DFT results

When KNa(NO2)2 [C2/m] (compare: mixture) is calculated with GGA-PBEsol, the band gap calculated with the PBEsol functional is 2.38 eV.